DFT results

At the r²SCAN+rVV10 level, C12H9Ag3As2N2O12 [P-1] shows a K/μ of 3.51, a longitudinal speed of sound of 3.43 km/s, a transverse speed of sound of 1.56 km/s, an average elastic wave velocity vm of 1.75 km/s, a Debye characteristic temperature of 234 K and a theoretical minimum κL of 0.73 W/(m K).

According to r2SCAN, monoclinic AlNbO4 [C2/m] has a K/μ of 2.34, a longitudinal speed of sound of 8.36 km/s, a transverse speed of sound of 4.36 km/s, an average elastic wave velocity vm of 4.88 km/s, a Debye characteristic temperature of 639 K and a theoretical minimum κL of 1.8 W/(m K).